Laboratory data

## UAl2 (enhanced by spin fluctuations, fit with T^3 lnT term below 6 K)
Measured results
Sommerfeld coefficient: 143.1 mJ/(mol K²)

## Mg
Measured results
Sommerfeld coefficient: 1.36 mJ/(mol K²)

## UBe13 (normal state, low temperature)
Measured results
Sommerfeld coefficient: 1100 mJ/(mol K²)

## Zn
Measured results
Sommerfeld coefficient: 0.65 mJ/(mol K²)

## CeSn3.05 (Pm-3m, AuCu3 type)
Measured results
Sommerfeld coefficient: 65.6 mJ/(mol K²)

## Tl (normal state)
Measured results
Sommerfeld coefficient: 1.53 mJ/(mol K²)

## CeCu2Si2 (tetragonal)
Measured results
Sommerfeld coefficient: 1006 mJ/(mol K²)

## V3Ga (argon-quenched from 1250 °C)
Measured results
Sommerfeld coefficient: 79.6 mJ/(mol K²)

## Ce(Rh0.55Ru0.45)2Si2 (low-temperature C/T)
Measured results
Sommerfeld coefficient: 600 mJ/(mol K²)

## Y0.7Th0.3C1.58 (I-43d, sesquicarbide, Pu2C3 type)
Measured results
Sommerfeld coefficient: 4.7 mJ/(mol K²)

## Ti0.595Nb0.345Mn0.060 (Im-3m, bcc, beta-annealed and quenched)
Measured results
Sommerfeld coefficient: 6.32 mJ/(mol K²)

## UNi2Al3
Measured results
Sommerfeld coefficient: 139.8 mJ/(mol K²)